compound	symmetry	functional	remark	highest phonon at Γ with LO-TO splitting [cm⁻¹]
tetragonal BiOBr	P4/nmm	PBE0	-	540
titanium aluminium carbide 312 MAX phase	-	r2SCAN meta-GGA	the same as without the splitting, since it is a metal in r²SCAN	673